a-Ge₃₆Sb₃₄Te₃₀ (at.%) by r2SCAN+rVV10 (remark: a learned potential made the glass; this method failed its lab check; its conductivities tend to be low) -> harmonic Allen-Feldman heat conductivity at room temperature 0.170 W/(m·K), thermal diffusivity D at room temperature 0.130 mm²/s
a-Se₅₀Ge₂₅Sb₂₅ by r2SCAN+rVV10 (remark: a learned potential made the glass; this method failed its lab check; its conductivities tend to be low) -> harmonic Allen-Feldman heat conductivity at room temperature 0.169 W/(m·K), thermal diffusivity D at room temperature 0.122 mm²/s
amorphous As44Sb17Si9Se30 by r2SCAN+rVV10 (remark: a learned potential made the glass; this method failed its lab check; its conductivities tend to be low) -> harmonic Allen-Feldman heat conductivity at room temperature 0.148 W/(m·K), thermal diffusivity D at room temperature 0.107 mm²/s
amorphous Ge32As12Se28Te28 by r2SCAN+rVV10 (remark: a learned potential made the glass; this method failed its lab check; its conductivities tend to be low) -> harmonic Allen-Feldman heat conductivity at room temperature 0.143 W/(m·K), thermal diffusivity D at room temperature 0.111 mm²/s
a-Hf₀.₆₄La₀.₃₆O₁.₁₅N₀.₄₅ by r2SCAN+rVV10 (remark: a learned potential made the glass; this method failed its lab check; its conductivities tend to be low) -> harmonic Allen-Feldman heat conductivity at room temperature 0.741 W/(m·K), thermal diffusivity D at room temperature 0.328 mm²/s
amorphous Si32.4Mg5.3O46.7N15.6 by r2SCAN+rVV10 (remark: a learned potential made the glass; this method failed its lab check; its conductivities tend to be low) -> harmonic Allen-Feldman heat conductivity at room temperature 1.05 W/(m·K), thermal diffusivity D at room temperature 0.537 mm²/s
a-SiO₂–Al₂O₃–MgO (66.3 mol% SiO₂, 20.5 mol% Al₂O₃, 13.3 mol% MgO) by r2SCAN+rVV10 (remark: a learned potential made the glass; this method failed its lab check; its conductivities tend to be low) -> harmonic Allen-Feldman heat conductivity at room temperature 0.988 W/(m·K), thermal diffusivity D at room temperature 0.504 mm²/s
amorphous Ge41As20Sn8Te31 by r2SCAN+rVV10 (remark: a learned potential made the glass; this method failed its lab check; its conductivities tend to be low) -> harmonic Allen-Feldman heat conductivity at room temperature 0.182 W/(m·K), thermal diffusivity D at room temperature 0.130 mm²/s
a-SiO₂–SrO–Al₂O₃ (67.4 mol% SiO₂, 22.1 mol% SrO, 10.5 mol% Al₂O₃) by r2SCAN+rVV10 (remark: a learned potential made the glass; this method failed its lab check; its conductivities tend to be low) -> harmonic Allen-Feldman heat conductivity at room temperature 0.767 W/(m·K), thermal diffusivity D at room temperature 0.421 mm²/s